At the r²SCAN level, monoclinic MgZn3S4 (magnesium zinc sulfide) (Pm) (300 K) shows a median free path (heat carriers) of 250 nm, a median speed (heat carriers) of 2.6 km/s and a median lifetime (heat carriers) of 88 ps.
According to r2SCAN+U, cubic Sr2MnCrO6 (strontium manganese chromium oxide) (Fm-3m) has a colour CIELAB (L*) of 57, a colour CIELAB (a*) of 1, a colour CIELAB (b*) of -5 and a colour CIELAB (C*) of 5.
At the r²SCAN level, Pr4CuO7 (C2/m) shows an electron mass (along b) of 0.61 m_e and an electron mass (at 2° from a) of 11 m_e.
According to HSE, orthorhombic calcium metavanadate (CaV2O6) (Pbcn) has a computed least direct gap of 3.88 eV.
According to r²SCAN, rhombohedral CdInSbTe (R3m) has a volume of 35 Å³/atom.
According to r2SCAN's bands fitted to HSE06's (with spin-orbit coupling), Ca2W3O8 (Cm) has a band gap of the bands used, in HSE06 with spin-orbit coupling of 1.96 eV.
According to HSE, tetragonal gallium sesquitelluride (Ga2Te3) (I4_1md) has a computed band gap of 1.6 eV. Experimentally, Ga2Te3 (sphalerite, F-43m) has a band gap of 1.35 eV (298 K).
At the r²SCAN level, orthorhombic intermetallic La3Cu4Zn4 (Immm) shows a permittivity at 633 nm (ε1) of -10 and a permittivity at 633 nm (ε2) of 15.
According to r²SCAN, La3MgIn2 (P-3m1) has a colour CIELAB (L*) of 81, a colour CIELAB (a*) of -2, a colour CIELAB (b*) of 0.00 and a colour CIELAB (C*) of 2.
At the r2SCAN+rVV10 with HSE06 band edges level, an indium vacancy in cubic In8As7P (F-43m) (lattice site 16e (0.13, 0.13, 0.13), growth environment where the defect forms most readily) shows a formation energy with Fermi level in mid gap of 2.38 eV.
At the r²SCAN level, orthorhombic intermetallic CrIr5 (Cmmm) shows a resistivity times mean free path along worst axis of 7.69 ×10⁻¹⁶ Ω m² and a spin polarisation of current of 40 %.
According to an index that was given by hand, rhombohedral Ta3N (tantalum nitride) (R-3c) (gap: HSE06, wavelength: 248, period: 100, width: 30, height: 150) (remark: with an index that was given by hand) has a wire-grid extinction ratio at 248 nm of 45.1 dB, a wire-grid transmittance at 248 nm of 40 %, a film's refractive index n at 248 nm of 2.90 and a film's extinction coefficient k at 248 nm of 1.85.
According to r²SCAN, Ta2S (Pbcm) has a mean phonon frequency (Ta) of 139 cm-1 and a mean phonon frequency (S) of 304 cm-1.
At the r2SCAN+rVV10 level, trigonal NiCoMnMo4B7N7S8Cl6 (P3) shows a net moment of 0.0 μB/atom.
According to r²SCAN, orthorhombic Sc3B5O12 (Pmna) has a volume of 8 Å³/atom.
According to r2SCAN+rVV10, amorphous Si54Ge46 oxide (remark: a learned potential made the glass) has a density of 2.829 g/cm³, a Young's modulus of 55.326 GPa, a mean coordination of the cations of 4.020, a mean bond length of 1.678 Å and a formation energy of -2.397 eV/atom.
According to r²SCAN, monoclinic calcium magnesium disilicate (CaMgSi2O6) (C2/c) has an elastic constant (C44) of 67.0 GPa, an elastic constant (C55) of 42.4 GPa, an elastic constant (C66) of 61.8 GPa, an elastic constant (C15) of 28.4 GPa, an elastic constant (C25) of 8.3 GPa and an elastic constant (C35) of 13.8 GPa.
At the r2SCAN+rVV10 level, a random alloy of Pb0.756Sr0.244Se (Fm-3m) shows a mixing energy of 6.2 meV/atom, an interaction parameter of 0.067 eV per shared site, a density of 7.26 g/cm³ and a volume above Vegard's law of 0.3 %.
At the r²SCAN level, InAlN2 (Pca21) (on the lattice of GaAlN2) shows a hole mass (harmonic mean over directions) of 0.727 m_e.
At the GGA-PBEsol level, trigonal InAlSb2 (indium aluminum antimonide) (P3m1) (biaxially strained by -2.25% in the (0001) plane) shows a lowest optical phonon at the zone centre (negative if imaginary) of 32.59 cm⁻¹, a mean lattice thermal conductivity at 300 K of 9.596 W/(m K), a lattice thermal conductivity across the c axis at 300 K of 9.970 W/(m K), a lattice thermal conductivity along the c axis at 300 K of 8.849 W/(m K) and a mean lattice thermal conductivity at 300 K with a single isotope of each element of 9.652 W/(m K).
According to r²SCAN, orthorhombic intermetallic TiTaAl (Pnma) has a states at the Fermi level per eV per atom of its element (Ti 3d) of 0.87, a states at the Fermi level per eV per atom of its element (Ta 5d) of 0.72 and a states at the Fermi level per eV per atom of its element (Al 3p) of 0.26.
According to r²SCAN, a sheet of tetragonal Nb3Se2 (niobium selenide) (I4/mmm) (1 ML) has a work function of 4.0 eV.
According to LDA, monoclinic intermetallic ScZr5 (Cm) (remark: doubtful: it includes the strain energy of another functional's geometry) has an energy of formation of 0.0 eV/atom.
At the r2SCAN+rVV10 level, Fm-3m NiO(100) on I41/amd Mg2NF(001) shows a work of separation of 2.29 J/m², a shortest distance across of 2.02 Å and an interface dipole of 0.682 eV.
At the r2SCAN+rVV10 level, monoclinic bis(guanidinium) hexafluorosilicate (SiC2N6H12F6) (C2/m) shows an electron density of states mass of 0.99 m_e, an effective density of conduction states at 300 K of 2.5e+19 per cm³, a distance to the next conduction band of 0.32 eV, a hole mass of 2.3 m_e, a hole density of states mass of 4.6 m_e and an effective density of valence states at 300 K of 2.5e+20 per cm³.
At the r²SCAN level, cubic intermetallic Pd2AuIn (Fm-3m) shows an interband ε2 (0.5 eV) of 31, an interband ε2 (0.75 eV) of 19, an interband ε2 (1 eV) of 6.7, an interband ε2 (1.25 eV) of 4.0, an interband ε2 (1.5 eV) of 6.5 and an interband ε2 (2 eV) of 9.1.
At the HSE level, triclinic HfSiGe2O8 (P-1) (P-1 configuration, 67% heteroatomic pairs) shows a computed band gap of 4.5 eV.
At the r²SCAN level, tetragonal Y2TiSi2 (yttrium titanium silicide) (P4/mbm) shows a largest spin moment within a sphere of 1.42 μB and a best other order less best altermagnet of -144 meV per magnetic atom.
According to Boltzmann equation in r2SCAN, SrAl2SiO3N2 (P212121) has a share of the lattice thermal conductivity that is tunnelling between modes at 300 K by the Boltzmann equation in r2SCAN of 23.71 %, a ratio of the best direction's lattice thermal conductivity to the worst's at 300 K by the Boltzmann equation in r2SCAN of 1.37, a lattice thermal conductivity in its worst direction at 300 K by the Boltzmann equation in r2SCAN of 2.28 W/(m K), a mean width of the phonons, as a share of their frequency, at 300 K by the Boltzmann equation in r2SCAN of 1.82 % and a mean lattice thermal conductivity in r2SCAN at 300 K of 2.82 W/(m K).
According to r2SCAN with the coupling to phonons, hexagonal BeAl4B7 (beryllium aluminum boride) (P-6m2) (spin-orbit: if heavy) has a Sommerfeld coefficient γ in r2SCAN, with any correction for spin-orbit coupling of 4.54 mJ/(mol K²).
According to r2SCAN+U, hexagonal Mg2Co3O8 (magnesium cobalt oxide) (P6_3mc) (300 K) has a median speed (heat carriers along the worst direction) of 2.7 km/s and a median lifetime (heat carriers along the worst direction) of 21 ps.
At the r2SCAN+rVV10 level, cubic Rb2CeNpS6 (rubidium cerium neptunium sulfide) (Fm-3m) shows a computed least direct gap of 0.47 eV and a computed band gap with spin-orbit coupling of 0.34 eV.